Mn2Ta9S6 (P-62m) | HSE06 | calculated band gap 0.00 eV
Ba2Ag3GaAl4 (P-4m2, No. 115) | r2SCAN | closest Ag–Al contact distance 2.69 Å | closest Ga–Al contact distance 2.69 Å | closest Ba–Al contact distance 3.51 Å
ordered Ge0.1875Si0.8125 (P1, No. 1) | r2SCAN | average QTAIM charge of Ge -0.32 e | average QTAIM charge of Si 0.07 e
BaPtF (R-3m, No. 166) | r2SCAN | max. phonon frequency 327 cm^-1 | highest LO phonon frequency at Γ 327 cm^-1 | centroid of the phonon DOS 136 cm^-1 | Debye temp. (from avg. phonon frequency) 260 K | widest phononic band gap 0 cm^-1 | zero-point vibrational energy (ZPVE) 25.2 meV per atom